SrMg9Al3 (C2/m)
functional: DFT (r2SCAN)
cell volume per atom: 23 Å³/atom

F6GaPbTl (P312, #149)
functional: r2SCAN shifted to the HSE06 gap
direct absorption onset at α = 1 μm⁻¹: 5.90 eV
computed optical absorption onset relative to Eg: 0.44 eV
direct absorption onset at α = 10 μm⁻¹: 5.92 eV
optical absorption coefficient for vertical transitions at a wavelength of 589 nm: 0.00 per μm
ideal solar cell efficiency for a 0.5 μm thick absorber with direct absorption only: 0.0 %

Ca2ScVO6 (P21/c)
functional: DFT (r2SCAN)
size of the Sc NMR quadrupolar coupling CQ: 2.89 MHz
highest NQR transition frequency for Sc: 0.608 MHz
V-site Vzz: 0.82 ×10²¹ V/m²
V-site field-gradient asymmetry parameter: 0.82
size of the V NMR quadrupolar coupling CQ: 1.03 MHz
highest NQR transition frequency for V: 0.205 MHz

VIr3 (Pm-3m)
functional: RPA@r2SCAN
enthalpy of formation: -0.5 eV atom⁻¹

Ta2C(01-11) grown on K3As(0001)
functional: r2SCAN+rVV10
remark: this method failed a lab check: work of separation
ideal work of separation (W_sep): 1.05 J m⁻²

tysonite-type bismuth(III) fluoride, (10-11) facet, F-terminated, with half a plane of F, half a plane of F and Bi beneath, from the bulk band edges
functional: hybrid DFT (HSE06)
surface electron affinity (EA): 2.4 eV

AlFe2Si (Fm-3m, #225)
functional: AM05
computed electronic band gap: 0.0 eV

C13H14N4O4 (P-1)
functional: r2SCAN+rVV10
energy above the hull (EAH): 256 meV atom⁻¹
cohesive energy: 4.89 eV atom⁻¹
ρ_calc: 1.53 g/cc

C3Ta2Ti2 (C2/m, #12)
functional: DFT (r2SCAN)
remark: metallic, and in good metals electrons carry most of the heat
bulk/shear modulus ratio: 1.65
compressional wave velocity: 6.57 km/s
transverse sound velocity: 3.81 km/s
average sound velocity: 4.23 km/s
θ_Debye: 551 K
minimum phonon thermal conductivity: 1.5 W m⁻¹ K⁻¹

K3Y3TiS8 (R-3m)
functional: r2SCAN+rVV10
hole eff. mass (ab plane): 0.59 m0
c-axis hole effective mass: 9.2 m0

AgCl6Pu (R-3, #148)
functional: r2SCAN+rVV10
enthalpy of formation: -1.5 eV atom⁻¹

a-Fe-B-C (31 at.% B and 7 at.% C, balance Fe)
functional: DFT (r2SCAN)
remark: a learned potential made the glass
volumetric mass density: 6.948 g/cc
mean coordination number ⟨r⟩: 11.365
mean bond length ⟨d⟩: 2.348 Å
per-atom formation energy: 0.047 eV atom⁻¹